First-principles data

r2SCAN+rVV10 with HSE06 band edges run on film of tetragonal Ga2AsP(112) [zincblende (110)] on half-Heusler DyNiSb(110) (remark: 4f levels left out) finished: valence offset (film less substrate) = -0.40 eV, conduction offset (film less substrate) = 0.93 eV